DFT results

Cr2N [P63/mmc] / PBEsol (remark: without LO-TO splitting) / highest optical phonon frequency at Γ: 630 1/cm
Ba2MgAsP [Cmc21] / r²SCAN+rVV10 (remark: without LO-TO splitting) / highest optical phonon frequency at Γ: 282 1/cm
1T-TaSe2 [P-3m1], +2% uniaxial strain along [1-100] / HSE06+D3(BJ) (remark: without LO-TO splitting) / highest optical phonon frequency at Γ: 285 1/cm
SrAg2GaGe [I4mm] / HSE06 (remark: without LO-TO splitting) / highest optical phonon frequency at Γ: 203 1/cm